DFT (r2SCAN) gives LaScAs2 (space group R-3m) a maximum ρλ over the transport axes of 113 ×10⁻¹⁶ Ω m².

DFT (r2SCAN) gives V₅Ge₂As (space group I4/mcm) a maximum ρλ over the transport axes of 13.1 ×10⁻¹⁶ Ω m².

DFT (r2SCAN) gives La2Ir4AgGe3 (space group P-4m2) a maximum ρλ over the transport axes of 34.4 ×10⁻¹⁶ Ω m².

DFT (r2SCAN) predicts that Pd₄NiW (space group C2/c) has a maximum ρλ over the transport axes of 20.5 ×10⁻¹⁶ Ω m² and a degree of transport spin polarisation of 4 %.

DFT (r2SCAN) gives RhY₂B₁₀ (space group Pbam) a maximum ρλ over the transport axes of 34.6 ×10⁻¹⁶ Ω m².

DFT (r2SCAN) gives Ni₅Cr (space group P6̄2m) a maximum ρλ over the transport axes of 13.3 ×10⁻¹⁶ Ω m² and a degree of transport spin polarisation of -2 %.

DFT (r2SCAN) gives AgPd (space group P6̄m2) a maximum ρλ over the transport axes of 13.4 ×10⁻¹⁶ Ω m².

DFT (r2SCAN) predicts that Sn₂Ru₂La₃ (space group Immm) has a maximum ρλ over the transport axes of 42.7 ×10⁻¹⁶ Ω m².

DFT (r2SCAN) predicts that V2RhPt9 (space group P4/mmm) has a maximum ρλ over the transport axes of 16.0 ×10⁻¹⁶ Ω m² and a degree of transport spin polarisation of 18 %.

DFT (r2SCAN) gives BaGa4Ge3 (space group P4/mmm) a maximum ρλ over the transport axes of 67.1 ×10⁻¹⁶ Ω m².

DFT (r2SCAN) gives Ga₂AuPdCa (space group I4̄m2) a maximum ρλ over the transport axes of 13.6 ×10⁻¹⁶ Ω m².

DFT (r2SCAN) gives Al₃Zn₅Ba₂ (space group P4̄m2) a maximum ρλ over the transport axes of 26.6 ×10⁻¹⁶ Ω m².

DFT (r2SCAN) gives AlNbY (space group P4/nmm) a maximum ρλ over the transport axes of 47.9 ×10⁻¹⁶ Ω m².

DFT (r2SCAN) gives Cu₂SF (space group R3̄m) a maximum ρλ over the transport axes of 27.4 ×10⁻¹⁶ Ω m².

r2SCAN+U gives NiTlAtO₆ (space group P312) a maximum ρλ over the transport axes of 114 ×10⁻¹⁶ Ω m² and a degree of transport spin polarisation of 26 %.

DFT (r2SCAN) gives Pt₄RhTa₅ (space group P4/mmm) a maximum ρλ over the transport axes of 13.2 ×10⁻¹⁶ Ω m².

DFT (r2SCAN) predicts that Ga₅InLa₆ (space group Immm) has a maximum ρλ over the transport axes of 28.7 ×10⁻¹⁶ Ω m².

DFT (r2SCAN) predicts that Ga₁₂Pd₆Ba (space group R3̄m) has a maximum ρλ over the transport axes of 34.6 ×10⁻¹⁶ Ω m².

DFT (r2SCAN) gives ZnPtMn (space group P6̄2m) a maximum ρλ over the transport axes of 27.5 ×10⁻¹⁶ Ω m².

DFT (r2SCAN) predicts that Rh₃NiB₃ (space group R3̄) has a maximum ρλ over the transport axes of 20.2 ×10⁻¹⁶ Ω m².

DFT (r2SCAN) gives Ru₅WSc₄ (space group P4/mmm) a maximum ρλ over the transport axes of 30.3 ×10⁻¹⁶ Ω m².

DFT (r2SCAN) gives Hf5Co4In (space group P4/mmm) a maximum ρλ over the transport axes of 340 ×10⁻¹⁶ Ω m².

DFT (r2SCAN) gives ordered W₀.₅Mo₀.₅Ge₂ (space group P4/mmm) a maximum ρλ over the transport axes of 52.1 ×10⁻¹⁶ Ω m².

DFT (r2SCAN) predicts that Zn₃Pt₄Sr₂Si (space group P4̄m2) has a maximum ρλ over the transport axes of 34.5 ×10⁻¹⁶ Ω m².